crystal; space group; functional; result
hexagonal TaVGe; P-62m, hexagonal; DFT-r2SCAN; "local magnetic moment on Ta -0.17 μB; local magnetic moment on V 1.28 μB"
trigonal Hg2UF6; P-31m, trigonal; r2SCAN+rVV10; local magnetic moment on U 0.87 μB